monoclinic In2TeS2 [No. 9] by r²SCAN+rVV10 → unit-cell volume (Z = 4) 582.8 Å³
trigonal Ge6SiC [No. 156] by DFT-PBE → unit cell volume 163.7 Å³, number of atoms in the cell 8
rhombohedral PdAgH [No. 160] by DFT (r2SCAN) → volume of the unit cell (hexagonal axes, 9 atoms) 109.7 Å³
rhombohedral Sn7S5SeTe [No. 160] by DFT (r2SCAN) → volume of the conventional unit cell (hexagonal axes) 1115 Å³, number of atoms in the cell 42, volume per atom 26.54 Å³
rhombohedral Cu6Sn [No. 166] by GFN1-xTB (tight binding) → volume of the unit cell (hexagonal axes, 21 atoms) 295.2 Å³
trigonal Ge3Ga3Sb3SeS2 [No. 157] by r²SCAN+D3(BJ) → volume of the unit cell (12 atoms) 315.6 Å³, volume per atom 26.30 Å³
cubic Mo3Ag [No. 221] by DFT-PBEsol → conventional cell volume 61.50 Å³, number of formula units Z 1, volume per atom 15.37 Å³
monoclinic SnGe3 [No. 10] by DFT-PBEsol → cell volume 206.4 Å³, number of atoms in the cell 8
rhombohedral AcFeO3 [No. 167] by hybrid DFT (HSE06) → conventional cell volume (hexagonal axes, Z = 6) 376.8 Å³
cubic FePd [No. 221] by PET-OMat-S (machine-learned potential) (remark: not the ground state) → cell volume (Z = 1) 28.27 Å³
triclinic (SF3)(SOF2)(SO3F) [No. 1] by r²SCAN+D4 → volume of the conventional unit cell (13 atoms) 189.8 Å³, volume per atom 14.60 Å³
C24H18N6 [P-1] by r²SCAN+D3(BJ) → unit cell volume 465.0 Å³, number of formula units Z 1, volume per atom 9.687 Å³
tetragonal TaPt5Si [No. 123] by DFT (r2SCAN) → cell volume V 325.7 Å³, number of atoms in the cell 21
ThCr2Si2-type BaCu2S2 by DFT (r2SCAN) → conventional cell volume (Z = 2) 191.1 Å³, volume per atom 19.11 Å³
alpha-Nb2C [No. 62] by DFT (r2SCAN) → volume of the conventional unit cell 168.7 Å³, number of formula units Z 4
MnFeCoSi [F-43m] by DFT-PBE → unit cell volume 175.7 Å³, number of atoms in the cell 16
rhombohedral MgSc [No. 166] by DFT-PBE → cell volume V (hexagonal axes, Z = 3) 146.4 Å³, volume per atom 24.40 Å³
trigonal MoSSe [No. 156] by PBE+D3(BJ) → volume of the conventional unit cell (Z = 4) 221.2 Å³
monoclinic Y2TaNbO8 [No. 3] by DFT-PBE → unit cell volume (12 atoms) 149.9 Å³
orthorhombic LiSrTa2O6F [No. 74] by DFT (r2SCAN) → cell volume V (44 atoms) 571.6 Å³, volume per atom 12.99 Å³
monoclinic Sc7U2S10 [No. 6] by DFT (r2SCAN) → conventional cell volume (Z = 1) 368.0 Å³
trigonal LiAgPbF6 [No. 149] by BEEF-vdW → cell volume (9 atoms) 138.9 Å³, volume per atom 15.43 Å³
orthorhombic Cu2SnS3 [No. 44] by PET-OMAD-S (machine-learned potential) → unit cell volume (12 atoms) 234.2 Å³, volume per atom 19.51 Å³
monoclinic Al3GaS4Te2 [No. 8] by DFT-PBEsol → unit cell volume 500.6 Å³, number of atoms in the cell 20, volume per atom 25.03 Å³
monoclinic HfZr5Fe8In2 [No. 12] by DFT (r2SCAN) → cell volume (32 atoms) 489.4 Å³, volume per atom 15.29 Å³
triclinic V2MoS6 [No. 2] by r²SCAN+rVV10 → conventional cell volume (18 atoms) 328.1 Å³
orthorhombic TaRuIrAl [No. 47] by DFT-PBEsol → volume of the conventional unit cell (4 atoms) 58.57 Å³, volume per atom 14.64 Å³
monoclinic Pb2Sn2S3Te [No. 8] by OFR2 → volume of the conventional unit cell (16 atoms) 428.9 Å³
HgZnSeSO8 [Pm] by DFT-PBEsol → cell volume V 150.1 Å³, number of formula units Z 1
monoclinic Ba5SrTe2Se4 [No. 12] by DFT (r2SCAN) → unit cell volume (Z = 2) 911.9 Å³, volume per atom 38.00 Å³
tetragonal Cs2Ca2AsBi [No. 99] by DFT-PBEsol → unit-cell volume 238.5 Å³, number of atoms in the cell 6
Lu4N2TeSSe [Cm] by PET-MAD-S 1.6 (machine-learned potential) → unit cell volume 389.1 Å³, number of atoms in the cell 18